r²SCAN + spin-orbit coupling run on MnTaTe₄ (C2/m, monoclinic) finished: μ_orb of Ta (spins ∥ b) = -0.042 μ_B
r²SCAN+rVV10 run on Tl₂Np₂PuS₆ (C2/m, monoclinic), recoil-free γ-ray resonance absorption by neptunium-237 finished: δIS (Np, rel. to NpAl₂) = 12 mm/s
optB88-vdW run on WAlS₄ (C2/m, monoclinic) (remark: doubtful: it includes the strain energy of another functional's geometry) finished: ΔEf = -0.87 eV/atom
r²SCAN+rVV10 run on InSbS₄ (P2/m, monoclinic), at 300 K finished: median heat-carrier MFP = 58 nm, κ-weighted median phonon speed = 2.9 km s⁻¹, median lifetime of the phonons responsible for heat conduction = 18 ps